Crystal	Symmetry	Method	Remark	Result	observed
double perovskite Ba2NiMoO6	Fm-3m	PBEsol+U	-	ε∞ 5.51; ionic permittivity 17.1; RI 2.35; birefringence 0.000; sub-bandgap reflectance 0.162; electronic part of the polarisability (αel) 18.5 Å³ per formula unit	-
MgMo5S8	F-43m	r2SCAN+SOC	doubtful: the gap is so narrow that the bands may be inverted	harmonic average of the effective mass of holes over crystal directions 1.759 m0	-
Rb2Zn2AsP	P-6m2	r2SCAN+rVV10	-	As quadrupolar coupling constant CQ (absolute value) 27.3 MHz; highest nuclear quadrupole resonance frequency of arsenic 13.7 MHz; electric field gradient (EFG) Vzz at phosphorus nuclei -2.92 ×10²¹ V/m²; asymmetry parameter of the electric field gradient at P 0.00	-
La2IrSi3	Fddd	r2SCAN+rVV10	-	volume 21.6 Å³ per atom	-
KCl2	I4/mmm	DFT-r2SCAN	without LO-TO splitting	ω_max(Γ) 379 cm-1	-
silver antimony ditelluride	P-3m1	r2SCAN+rVV10	-	density 6.81 g/cm³	AgSbTe2 (Fm-3m): density 7.12 g/cm³ (X-ray density)
W4Mo5	I4/mmm	DFT-r2SCAN	-	mean atoms-in-molecules (AIM) charge on W -0.09 e; mean atoms-in-molecules (AIM) charge on Mo 0.07 e	-
C18H12CoN2S2	P21/c	r2SCAN+rVV10	-	distance between the nearest hydrogen and carbon atoms 1.08 angstrom; distance between the nearest nitrogen and carbon atoms 1.32 angstrom; nearest-neighbour C–C distance 1.37 angstrom; distance between the nearest carbon and sulfur atoms 1.75 angstrom; distance between the nearest nitrogen and cobalt atoms 2.08 angstrom	-
BaSrAgAuO4	P-1	DFT-r2SCAN	-	formation energy -1.61 eV atom⁻¹	-
perovskite dysprosium manganite	-	r2SCAN+U	4f levels left out	E above hull 0.0 meV atom⁻¹; density 7.79 g/cm³; μ_net without 4f moments 4 μB per formula unit	-
eta-carbide Nb3Cr3C	-	DFT-r2SCAN	-	shear modulus μ 133 GPa; Young modulus 340 GPa	-
Na2GaCrO4	P2/m	DFT-HSE06	-	largest magnitude of the magnetisation integrated over one Cr-centred atomic sphere 2.49 μB	-